{"formula": "ScI3", "sg": "R-3", "case": "mobile holes (h⁺)", "xc": "HSE06+SOC", "highest power factor over relaxation time (300 K) [×10¹⁰ W/(m K² s)]": 7.9, "highest power factor over relaxation time (600 K) [×10¹⁰ W/(m K² s)]": 20, "highest power factor over relaxation time (900 K) [×10¹⁰ W/(m K² s)]": 29}
{"formula": "chalcopyrite LiAlTe2", "case": "mobile holes (h⁺)", "xc": "HSE06+SOC", "highest power factor over relaxation time (with a coefficient of at least 100 microvolt per K, 300 K) [×10¹⁰ W/(m K² s)]": 6.7}
{"formula": "karrooite (MgTi2O5)", "sg": "Cmcm", "case": "electrons", "xc": "r2SCAN+SOC", "highest power factor over relaxation time (300 K) [×10¹⁰ W/(m K² s)]": 13, "highest power factor over relaxation time (600 K) [×10¹⁰ W/(m K² s)]": 25, "highest power factor over relaxation time (900 K) [×10¹⁰ W/(m K² s)]": 34}
{"formula": "BiAsSe3", "sg": "P21/m", "case": "n-type carriers", "xc": "r2SCAN+SOC", "remark": "The undoped crystal's own electrons and holes change the coefficient by 10 μV/K or more up to 10¹⁹ per cm³ at 600 K and up to 10²⁰ at 900 K, and the second set's often at heavier doping and lower temperature too. Those values hang on the gap, and on giving electrons and holes the same relaxation time. r2SCAN usually makes a gap too narrow. HSE06 gives these bands a gap of 0.67 eV", "highest power factor over relaxation time (with a coefficient of at least 100 microvolt per K, 300 K) [×10¹⁰ W/(m K² s)]": 4.3, "highest power factor over relaxation time (with a coefficient of at least 100 microvolt per K, 600 K) [×10¹⁰ W/(m K² s)]": 14}
{"formula": "Ba(N3)Cl", "sg": "P21/m", "case": "n-type carriers", "xc": "HSE06+SOC", "highest power factor over relaxation time (300 K) [×10¹⁰ W/(m K² s)]": 4.7, "highest power factor over relaxation time (600 K) [×10¹⁰ W/(m K² s)]": 12, "highest power factor over relaxation time (900 K) [×10¹⁰ W/(m K² s)]": 19}
{"formula": "Sr2Ca2Bi2O", "sg": "I4/mmm", "case": "mobile holes (h⁺)", "xc": "r2SCAN+SOC", "remark": "The undoped crystal's own electrons and holes change the coefficient by 10 μV/K or more up to 10¹⁸ per cm³ at 900 K, and the second set's often at heavier doping and lower temperature too. Those values hang on the gap, and on giving electrons and holes the same relaxation time. r2SCAN usually makes a gap too narrow. HSE06 gives these bands a gap of 0.75 eV", "highest power factor over relaxation time (300 K) [×10¹⁰ W/(m K² s)]": 5.0, "highest power factor over relaxation time (600 K) [×10¹⁰ W/(m K² s)]": 13, "highest power factor over relaxation time (900 K) [×10¹⁰ W/(m K² s)]": 20}
{"formula": "Ba2OBr2", "sg": "Ibam", "case": "electrons", "xc": "HSE06+SOC", "highest power factor over relaxation time (with a coefficient of at least 100 microvolt per K, 300 K) [×10¹⁰ W/(m K² s)]": 3.3, "highest power factor over relaxation time (with a coefficient of at least 100 microvolt per K, 600 K) [×10¹⁰ W/(m K² s)]": 12}
{"formula": "K2PdH4", "sg": "I4/mmm", "case": "n-type carriers", "xc": "r2SCAN+SOC", "highest power factor over relaxation time (with a coefficient of at least 100 microvolt per K, 300 K) [×10¹⁰ W/(m K² s)]": 8.9}